DFT results

Mo2RuS4(001) surface (P-1, triclinic), S-terminated, with S and Ru beneath, from the bulk band edges by hybrid DFT (HSE06) -> surface EA 4.73 eV
orthorhombic GdScO3(001)/cubic KNiF3(110) interface by r2SCAN+rVV10 with HSE06 band edges (remark: 4f levels left out) -> valence band discontinuity ΔE_v (positive if higher in GdScO3) 1.51 eV, conduction band discontinuity ΔE_c (positive if higher in GdScO3) 1.55 eV
Zn3Co (I4/mmm, tetragonal) by DFT (r2SCAN) (remark: doubtful: a missing or small moment may come from starting with too little spin, or none) -> electronic DOS in a window of about ±0.2 eV centered on the Fermi energy 0.535 states/eV per atom, average electron speed at the Fermi level 3.706 10⁵ m/s
Tl2SrBr4 (C2/m) by r2SCAN+SOC -> spin-splitting energy ΔE (VB) 0.00 meV, valence-band spin-splitting strength α_v 0.00 eV Å, spin splitting Δ_CB 0.00 meV, linear spin-splitting coefficient of the conduction band 0.00 eV Å
Pt3Hf (Pmmn, orthorhombic) by r2SCAN with the coupling to phonons -> linear specific heat coefficient at the r2SCAN level 3.14 mJ/(mol K²)
Al3FeSc2 (P63/mmc, hexagonal) by r2SCAN+SOC -> orbital moment μ_L of Sc with magnetisation parallel to [120] -0.003 μB, orbital moment μ_L of Sc for spins parallel to the a axis 0.000 μB
SnZnTi4 (Pmmn, orthorhombic) by DFT (r2SCAN) -> ρλ product along the least favorable axis 74.9 ×10⁻¹⁶ Ω m²
NbW2S5Te (Cm), sheet, 2 layers by rVV10 -> cleaving energy 0.50 J/m²